When Na5Ir2(HF2)F10 (C2) is calculated with DFT-PBEsol, the V/N is 13.4 Å³ per atom.

We ran DFT-r2SCAN on Na2HgTl3Bi2 (Cmmm) and found that its D_calc is 9.38 g/cm³, its formation energy ΔEcp relative to the most competing phases is 59 meV per atom, its E_coh is 1.83 eV atom⁻¹ and its N(EF) is 0.45 per eV per atom.

When Pd2HgP2S2 (P21/c) is calculated with r²SCAN+rVV10, the static εr is 12.4.

When Mg8Pb3Si (Pm-3m) is calculated with DFT (LDA), the V/N is 24.7 Å³ per atom.

When Ni2AlSi (P4/mmm) is calculated with DFT-r2SCAN, the formation energy from the elements is -0.54 eV atom⁻¹.

We ran DFT (LDA) on Mg4NiAg3Sb4 (P-43m) and found that its N(E) within ~0.4 eV of EF is 0.229 states/eV per atom.

We ran DFT-HSE06 on Si2OBr6 (R-3) and found that its calculated energy gap is 5.46 eV.

We ran r²SCAN+rVV10 on KBiHgSe3 (Cmcm) and found that its frequency of the softest optical mode at the Brillouin-zone center is -13 cm^-1 and its highest zone-centre vibrational frequency including the LO shift is 187 cm^-1.

We ran HSEsol on stannite Cu2CdSiTe4 (I-42m) and found that its magnetic moment is 0.00 μ_B/atom.

We ran DD-RSH-CAM with spin-orbit coupling on Cs2CaBr4 (I4/mmm) and found that its offset of the lowest direct gap above the band gap calculated with DD-RSH-CAM is 0.03 eV.

We ran DFT-HSE06 on Ga2ZrCl6 (Fm-3m) and found that its calculated Eg^dir is 4.61 eV.

We ran DFT-PBE on NiRu2Ga3 (P-3m1) (remark: doubtful: it includes the strain energy of another functional's geometry) and found that its formation energy from the elements is -0.33 eV atom⁻¹.